Calculated properties

According to DFT (r2SCAN), monoclinic PbTcF₆ [C2/m, no. 12] has a Vzz at the Pb nucleus of 5.17 ×10²¹ V/m², an asymmetry parameter η of the Pb EFG tensor of 0.52, a Vzz at the Tc nucleus of -0.46 ×10²¹ V/m², an asymmetry parameter η of the Tc EFG tensor of 0.59, a magnitude of the Tc quadrupole coupling constant of 1.45 MHz and a maximum technetium nuclear quadrupole resonance (NQR) frequency of 0.234 MHz.